* InSbNi₂O₆ (space group R3, no. 146): CHGNet 0.3.0 (machine-learned potential) cell volume (hexagonal axes, Z = 3) 344.3 Å³
* Ti₁₄Sn₂O₃ (space group C2/m, no. 12): DFT (r2SCAN) unit cell volume 576.8 Å³, number of formula units Z 2, volume per atom 15.18 Å³